1. monoclinic cobalt oxide (CoO2) (C2/m, #12): a test of r²SCAN+U+rVV10's magnetic order (no splitting calculated) (remark: not an altermagnet) HSE06 mean altermagnetic band splitting 0.000 eV
2. monoclinic chromium fluoride (Cr2F5) (C2/c, #15): a test of r²SCAN+U's magnetic order (no splitting calculated) (remark: not an altermagnet) HSE06 mean altermagnetic band splitting 0.000 eV
3. V3O7 (C2/c): a test of r²SCAN+U's magnetic order (no splitting calculated) (remark: not an altermagnet) HSE06 mean altermagnetic band splitting 0.000 eV
4. LiNbO3-type FeScO3: HSE HSE06 mean altermagnetic band splitting 0.029 eV